## (0001)-oriented GeO<sub>3</sub>Sn surface (R-3, #148), Sn termination above 3 O
r²SCAN+rVV10 results
γ<sub>surf</sub>: 0.14 J/m2

## Sr2NdSbO6 (P21/c)
r²SCAN results
Δa/a<sub>0</sub> in percent at a ΔV/V<sub>0</sub> of 1%: 0.33
percentage b-axis strain at 1% volumetric strain: 0.31
linear strain along c (%) per 1% increase in volume: 0.34

## Ga<sub>2</sub>NiPt<sub>8</sub> (C2/m, #12)
r²SCAN results
Ni 3d PDOS per atom integrated over occupied states: 8.7
centre of gravity of the occupied Ni 3d states with respect to the Fermi energy: -1.82 eV
Pt 5d PDOS per atom integrated over occupied states: 9.0
centre of gravity of the occupied Pt 5d states with respect to the Fermi energy: -3.44 eV
Ga 4s PDOS per atom integrated over occupied states: 1.1
centre of gravity of the occupied Ga 4s states with respect to the Fermi energy: -7.90 eV

## K<sub>2</sub>TiF<sub>6</sub> (potassium hexafluorotitanate(IV)) (Fm-3m, #225)
r²SCAN results
principal EFG component V<sub>zz</sub> at the K site: 0.00 ×10²¹ V/m²
principal EFG component V<sub>zz</sub> at the Ti site: 0.00 ×10²¹ V/m²
principal EFG component V<sub>zz</sub> at the F site: 2.90 ×10²¹ V/m²
F quadrupolar asymmetry parameter η<sub>Q</sub>: 0.00